First-principles data

When MnFe2Co2Ni7 (P-4m2) is calculated with vdW-DF-cx (remark: another spin order may be lower), the magnetic moment is 15.84 μB/formula unit. When ThMgSn (I4/mmm) is calculated with r2SCAN, the magnetic moment is 0.00 μB/formula unit. We ran PBEsol on Ni2RuTaO6 (R3) (remark: another spin order may be lower) and found that its magnetic moment is 1.00 μB/formula unit. When AcI3 (P63/m) is calculated with r2SCAN, the magnetic moment is 0.00 μB/formula unit. When Ba2NiSeO6 (Fm-3m) is calculated with r2SCAN (remark: not the ground state), the magnetic moment is 2.0 μB/formula unit. When GaNb3N4 (Pm-3m) is calculated with r2SCAN, the magnetic moment is 0.00 μB/formula unit. When Sr3MgV2O9 (P-3m1) is calculated with r2SCAN, the magnetic moment is 0.01 μB/formula unit. When NiClI (R3m) is calculated with PBE+D3(BJ) (remark: other calculations of this phase find no net moment), the magnetic moment is 2.00 μB/formula unit. We ran PBEsol on Co2Ni2SnSi (Pmc21) and found that its magnetic moment is 0.01 μB/formula unit. When Lu4Ni3Si3I (P-6m2) is calculated with r2SCAN, the magnetic moment is 0.00 μB/formula unit. We ran PBEsol on Zr36Cd18N19 (P3m1) and found that its magnetic moment is 0.00 μB/formula unit. We ran r²SCAN+rVV10 on Zr2CrN3 (Immm) (remark: another spin order may be lower) and found that its magnetic moment is 2.65 μB/formula unit.